Simulation summary

Cd2ZnSe3 [I-4m2]
functional: PBE
cell volume (12 atoms): 329.7 Å³